crystal, method, remark, log10 of the maximum achievable doping in cm⁻³
"GaSe:Zn ([Zn] = 10^19 cm⁻³, growth temperature 900 °C, anion share 1)", VASP (PBEsol with hybrid band edges), "in holes, at the solubility limit", 15.69